{"formula": "WO3", "sg": "Pbcn, #60", "case": "+1% [100] uniaxial strain, lateral dimensions fixed", "xc": "HSE06", "lowest optical phonon at the zone centre (negative if imaginary) [cm⁻¹]": 52.83}